Task: estimate the LDA result for InSn (P4/mmm).
Answer: unit-cell volume 50.97 Å³ and number of formula units Z 1